1. Ba₃IrO₆ (space group C2/m): r2SCAN (remark: not the ground state) calculated bandgap energy 0.52 eV
2. YNiAl₅ (space group P4/mmm): r2SCAN elastic stiffness constant C11 217 GPa, elastic stiffness constant C12 30.5 GPa, elastic stiffness constant C13 40.7 GPa, elastic stiffness constant C33 217 GPa, elastic stiffness constant C44 59.4 GPa, elastic stiffness constant C66 73.1 GPa
3. SrZnSn(PO4)2 (space group P-1): r2SCAN inverse volume compressibility 37.8 GPa
4. ordered Ba₀.₅Sr₀.₅CuSeF (space group P4mm), p-type transport: HSE06 + spin-orbit coupling Seebeck coefficient S at T = 600 K and doping concentration 1e+18 cm⁻³ 641 uV/K, Seebeck coefficient S at T = 600 K and doping concentration 1e+19 cm⁻³ 444 uV/K, Seebeck coefficient S at T = 600 K and doping concentration 1e+20 cm⁻³ 254 uV/K, Seebeck coefficient S at T = 600 K and doping concentration 1e+21 cm⁻³ 100 uV/K
5. LaAu3Si2 (space group Cmcm): r2SCAN enthalpy of formation -0.60 eV atom⁻¹
6. CoPtF6 (space group P-31c): r²SCAN+U energy above the hull (EAH) 11 meV/atom, ρ_calc 6.36 g/cc, heat of formation with spin-orbit effects included -1.893 eV atom⁻¹ [observed: CoPtF6 (LiSbF6 type, R-3): density = 6.09 g/cm³ (powder)]
7. BaTiGeO₅ (space group C2/c), conduction-band electrons: HSE06 + spin-orbit coupling Seebeck coefficient S at T = 600 K and doping concentration 1e+18 cm⁻³ -692 uV/K, Seebeck coefficient S at T = 600 K and doping concentration 1e+19 cm⁻³ -494 uV/K, Seebeck coefficient S at T = 600 K and doping concentration 1e+20 cm⁻³ -302 uV/K, Seebeck coefficient S at T = 600 K and doping concentration 1e+21 cm⁻³ -132 uV/K
8. TiAl(101) on LiCl(001) (rock salt structure): r²SCAN+rVV10 (remark: this method failed a lab check: a work of adhesion's change between two substrates) work of separation 0.34 J/m^2, interfacial work of adhesion (bounded above by 2γ of the metal) 0.34 J/m^2, contact angle θ 147 °